Calculated properties

We ran r²SCAN+U+rVV10 on TlMgMnBr5 in C2/c and found that its average on-site plus induced spin moment μ<sub>s</sub> per Mn is 5 Bohr magnetons.
We ran r2SCAN on LaCeSe2F2 in P4mm and found that its hole effective mass m<sub>h</sub>* in the (001) plane is 4.6 mₑ.
When C4H9NOS2 in P-1 is calculated with r²SCAN+rVV10, the density of states effective mass for electrons is 6.1 mₑ, the conduction-band effective DOS at 300 K is 3.8e+20 cm^-3, the energy separation to the next conduction band is 0.06 eV, the hole eff. mass is 4.3 mₑ, the density of states effective mass of holes is 6.4 mₑ and the N<sub>V</sub> (300 K) is 4.1e+20 cm^-3.
We ran r2SCAN on Bi1 Ca4 Cl2 P1 in P2/m, no. 10 and found that its average volume per atom is 28 Å³ per atom.
We ran r²SCAN and PBEsol+U on copper chromium disulfide (CuCrS<sub>2</sub>) in R3m, no. 160 (remark: signs depend on the cell's orientation) and found that its piezoelectric stress constant (e<sub>15</sub>) is 0.04 C/m², its piezoelectric stress constant (e<sub>22</sub>) is -0.15 C/m², its piezoelectric stress constant (e<sub>31</sub>) is -0.01 C/m² and its piezoelectric stress constant (e<sub>33</sub>) is -0.33 C/m².
When Li<sub>Ca</sub> in B1 calcium oxide is calculated with r²SCAN with HSE06 band edges (remark: further charges may be stable), the ZPL (e⁻ capture at q = 0) is 4.42 eV, the Franck–Condon relaxation energy on electron trapping by the 0 charge state is 0.89 eV, the mean phonon energy ħω for electron capture at q = 0 is 52 meV, the lower bound on the HR factor for electron capture at charge 0 is 17.1, the classical electron capture barrier ΔE<sub>b</sub> (initial charge 0) is 3.48 eV and the photoluminescence peak energy for radiative recombination of a conduction-band electron with the defect in charge state 0 is 3.53 eV.
We ran MACE-MPA-0 (machine-learned potential) on chalcopyrite CuGaS2 in I-42d and found that its lowest zone-center optical phonon frequency (negative if imaginary) is 79.85 1/cm.
When C<sub>7</sub>H<sub>5</sub>NSSe in P2<sub>1</sub>/c, no. 14 is calculated with r²SCAN+rVV10, the hole effective mass along the b axis is 4.0 mₑ, the m<sub>h</sub> at 11° to [001] is 21 mₑ and the hole effective mass at 11° from the a* axis is 36 mₑ.
We ran r2SCAN on Ni5 Pr1 in P6/mmm, no. 191 and found that its DOS(E<sub>F</sub>) is 0.72 per eV per atom.
We ran r²SCAN shifted to the HSE06 gap + spin-orbit coupling on F5 Fr2 O1 Tl1 Zr1 in I4mm, no. 107 and found that its n<sub>∞</sub> is 1.70, its electronic contribution to the dielectric constant is 2.90, its n(589 nm) is 1.73, its optical birefringence (λ → ∞) is 0.104, its double refraction for 589 nm light is 0.116 and its V<sub>d</sub> is 38.
We ran r2SCAN on Cs1 Li1 Mn1 S2 in I-4m2, no. 119 and found that its net magnetization is 0.0 Bohr magnetons per atom.
When CrRuRh2 in Pmm2 is calculated with r2SCAN, the average Bader volume of Cr is 9.9 Å3, the average Bader volume of Ru is 14.0 Å3 and the average Bader volume of Rh is 15.0 Å3.
When Ge1 Na3 O8 Rh3 in R-3m, no. 166 is calculated with r²SCAN shifted to the HSE06 gap, the n<sub>∞</sub> is 2.15, the electronic contribution to the dielectric constant is 4.61, the n(589 nm) is 2.23, the optical birefringence (λ → ∞) is 0.294, the double refraction for 589 nm light is 0.341 and the V<sub>d</sub> is 18.
We ran r²SCAN+U+rVV10 on tungsten thiotetrachloride (WSCl<sub>4</sub>) in P-1, no. 2 and found that its electron effective mass along a direction 12° from [001] is 3.3 mₑ, its effective mass of electrons at an angle of 11° to [1−10] is 5.8 mₑ and its effective mass of electrons at an angle of 16° to [11−1] is 17 mₑ.
When Bi1 La2 Na1 O6 in P2<sub>1</sub>/c, no. 14 is calculated with r2SCAN, the electron band mass is 1.10 mₑ.
When wurtz-stannite Cu<sub>2</sub>HgSiS<sub>4</sub> is calculated with PET-OMAD-S (machine-learned potential), the ΔE<sub>f</sub> is -0.4 eV per atom.
When P2 Sc1 Ta1 in R3m, no. 160 is calculated with r2SCAN, the interband contribution to ε<sub>2</sub> at 0.5 eV is 8.9, the interband contribution to ε<sub>2</sub> at 0.75 eV is 8.6, the interband contribution to ε<sub>2</sub> at 1 eV is 18, the interband contribution to ε<sub>2</sub> at 1.25 eV is 27, the interband contribution to ε<sub>2</sub> at 1.5 eV is 29 and the interband contribution to ε<sub>2</sub> at 2 eV is 20.
When Cu2 Ti1 in P6/mmm, no. 191 (fixed TiAg<sub>2</sub> cell) is calculated with MS2, the near-Fermi-level density of states (DOS, window half-width ≈ 0.2 eV) is 0.935 states/eV per atom and the mean carrier speed at the Fermi energy is 3.421 10⁵ m/s.
When Nb3Ru4Al in R-3m is calculated with PBEsol, the crystallographic density D<sub>x</sub> is 9.891 g/cm^3, the avg. NN distance r<sub>NN</sub> is 2.653 Å, the unit cell dimension a is 4.364 Å, the c lattice constant is 21.68 Å and the ⟨d⟩ from the Al site to its 14 NNs is 2.841 Å.
We ran r²SCAN+rVV10 on BaIn2P2 in P63/mmc (at 300 K) and found that its median heat-carrier MFP is 56 nm, its median group velocity of heat-carrying phonons is 2.2 km/s and its median relaxation time τ of the heat carriers is 29 ps.
We ran r2SCAN on Au1 Pt1 Ti1 Zn1 in F-43m, no. 216 and found that its DOS(E<sub>F</sub>) is 0.66 per eV per atom.
We ran r²SCAN+rVV10 on TlAgCu2Br4 in I222 and found that its band center ε_3d − E<sub>VBM</sub> of occupied Cu states is -1.40 eV, its 4p-projected electron count per Br site in the occupied bands is 5.5 and its band center ε_4p − E<sub>VBM</sub> of occupied Br states is -3.53 eV.
We ran r²SCAN with HSE06 band edges on H<sub>i</sub> in Cs1 H5 N2 in Pnma, no. 62 and found that its (+/-) level relative to the valence band maximum is 3.14 eV.
We ran r2SCAN on Ni1 Rh2 Si1 in Fm-3m, no. 225 and found that its interband contribution to ε<sub>2</sub> at 0.5 eV is 57, its interband contribution to ε<sub>2</sub> at 0.75 eV is 39, its interband contribution to ε<sub>2</sub> at 1 eV is 41, its interband contribution to ε<sub>2</sub> at 1.25 eV is 36, its interband contribution to ε<sub>2</sub> at 1.5 eV is 30 and its interband contribution to ε<sub>2</sub> at 2 eV is 25.
We ran r²SCAN+rVV10 on Au1 Br6 Cs2 Na1 in I4/mmm, no. 139 and found that its 5p-projected electron count per Cs site in the occupied bands is 6.0, its band center ε_5p − E<sub>VBM</sub> of occupied Cs states is -6.72 eV, its 5d-projected electron count per Au site in the occupied bands is 9.2, its band center ε_5d − E<sub>VBM</sub> of occupied Au states is -4.01 eV, its 4p-projected electron count per Br site in the occupied bands is 5.5 and its band center ε_4p − E<sub>VBM</sub> of occupied Br states is -1.43 eV.
When Fe1 Ga1 Mg1 in Pnma, no. 62 is calculated with r2SCAN, the crystallographic density D<sub>x</sub> is 5.38 g/cm^3, the energy relative to competing phases is 18 meV atom⁻¹, the energy of cohesion is 3.20 eV per atom and the Fermi-level density of states is 0.41 per eV per atom.
When half-Heusler ZrRhSb (at T = 300 K) is calculated with r2SCAN, the frequency at which the normalised accumulated lattice thermal conductivity for 100 nm crystallites reaches 50% is 104 1/cm and the frequency at which the normalised accumulated lattice thermal conductivity for 100 nm crystallites reaches 90% is 170 1/cm.
We ran r²SCAN+rVV10 on Ga1 P3 Sr3 in Cmce, no. 64 and found that its maximum phonon wavenumber is 338 1/cm, its frequency of the uppermost LO branch as q → 0 is 338 1/cm, its centroid of the phonon DOS is 169 1/cm, its Debye temperature from the mean phonon frequency is 324 K, its largest phonon band gap is 11 1/cm and its zero-point energy is 31.4 meV atom⁻¹.
We ran r²SCAN+rVV10 on Ca1 Mn8 S16 in P-3m1, no. 164 (remark: metallic, and in good metals electrons carry most of the heat) and found that its Pugh's ratio B/G is 1.62, its longitudinal wave velocity is 4.92 km/s, its shear-wave speed c<sub>s</sub> is 2.86 km/s, its v<sub>m</sub> is 3.18 km/s, its Debye temperature is 353 K and its κ<sub>min</sub> is 0.82 W/mK.
When Ge1 Li1 Tb1 in P-62m, no. 189 is calculated with r2SCAN, the elastic tensor component C<sub>11</sub> is 113 GPa, the elastic tensor component C<sub>12</sub> is 29.0 GPa, the elastic tensor component C<sub>13</sub> is 38.6 GPa, the elastic tensor component C<sub>33</sub> is 142 GPa and the elastic tensor component C<sub>44</sub> is 64.7 GPa.
When Ti6VGa5 in P2/m is calculated with r2SCAN, the net magnetization is 0.0 Bohr magnetons per atom.
We ran HSE06 on Ir1 Pd1 Si2 Y1 in I-4m2, no. 119 and found that its computed band-gap energy is 0.0 eV.